Task: estimate the r²SCAN result for NiAs-type cobalt(II) selenide (P63/mmc, No. 194).
Answer: Re(ε) at 633 nm -4.8 and Im(ε) at 633 nm 15

Q: What does r²SCAN+rVV10 give for Cs2Pb2PaS6 (C2/m)?
A: The Re(ε) at 633 nm is 5.9 and the Im(ε) at 633 nm is 0.33.

Q: What does r²SCAN give for cubic Ni4AgIn (F-43m, No. 216)?
A: The Re(ε) at 633 nm is -10 and the Im(ε) at 633 nm is 17.

Task: estimate the r²SCAN result for monoclinic Y6BiAs3S2 (C2/m, No. 12).
Answer: Re(ε) at 633 nm 6.1 and Im(ε) at 633 nm 4.5